Within SOGGA, W incorporated on the Ta sublattice (WTa) in Bi₃TaO₇ in C222₁ (1 in 4) is found to have a net spin magnetic moment per cell of 0.999 μB.